{"compound": "Ba2CoAuN", "space_group": "P4/mmm, no. 123", "method": "MACE-MPA-0 (machine-learned potential)", "unit cell volume [Å³]": 123.1, "number of atoms in the cell": 5}
{"compound": "Nb2NF7", "space_group": "C2/m, no. 12", "method": "r2SCAN+D4", "unit cell volume (Z = 4) [Å³]": 616.0}